InCuSn₂ in P4/mmm | HSE12s (remark: doubtful) | average vF 11.16 10⁵ m/s
AlZn₂Ta in P4/mmm | HISS+SOC (remark: doubtful) | average vF 9.386 10⁵ m/s